First-principles data

Calculations on Hg<sub>2</sub>Ge<sub>2</sub>PAs<sub>3</sub> (P1) with GGA-PBEsol yield an energy difference ΔE with respect to the C2 arrangement having 50% dissimilar-atom pairs of 1.445 meV per atom.